Computed values

Compound & Symmetry & Theory & Result \\
\hline
half-Heusler MnPtSn & F-43m & r²SCAN+rVV10 & unit-cell volume 236.0 Å³; number of formula units Z 4 \\
Ba3SrCl4Br4 & I4mm & PET-OMAD-S (machine-learned potential) & unit cell volume 795.6 Å³; number of formula units Z 2; volume per atom 33.15 Å³ \\
Rb3Ag2O4 & Cmcm & r2SCAN meta-GGA & volume of the unit cell 740.2 Å³; number of formula units Z 4; volume per atom 20.56 Å³ \\
LaAu3Cu2 & P6/mmm & r2SCAN meta-GGA & unit cell volume (Z = 1) 113.3 Å³; volume per atom 18.89 Å³ \\
trigonal AlGa3Se4 & P3m1 & vdW-DF-cx & unit-cell volume 197.0 Å³; number of formula units Z 1; volume per atom 24.63 Å³ \\
Ca2PbSnO6 & C2/m & DFT (PBE) & cell volume V 276.2 Å³; number of atoms in the cell 20 \\
Mo2WO9 & Cmmm & PET-MAD-S 1.6 (machine-learned potential) & cell volume V 357.4 Å³; number of atoms in the cell 24 \\
ZrNb5C6 & C2/m & r2SCAN meta-GGA & unit cell volume 276.2 Å³; number of formula units Z 2 \\
trigonal Cd3Au4Ti2 & P-3m1 & SOGGA & volume of the unit cell (9 atoms) 156.9 Å³ \\
monoclinic SnCdPt4Na4 & C2 & r2SCAN meta-GGA & cell volume 440.4 Å³; number of formula units Z 2; volume per atom 22.02 Å³ \\
BaCuSeF & P4/nmm & r²SCANh & unit-cell volume (Z = 2) 163.4 Å³; volume per atom 20.43 Å³ \\
trigonal Ta2HfSi3C6 & P3m1 & DFT (PBE) & volume of the unit cell 152.3 Å³; number of atoms in the cell 12 \\
tetragonal NbP & I4_1md & DFT (PBEsol) & unit cell volume 124.3 Å³; number of formula units Z 4 \\
Ta2VN3 & P-6 & rVV10 & cell volume 66.27 Å³; number of atoms in the cell 6 \\
orthorhombic GaY2Li4Si & Pmma & DFT (PBE) & cell volume 336.5 Å³; number of atoms in the cell 16 \\
monoclinic NiKCs4O4 & P2_1/c & r²SCAN+U & unit cell volume 1116 Å³; number of atoms in the cell 40 \\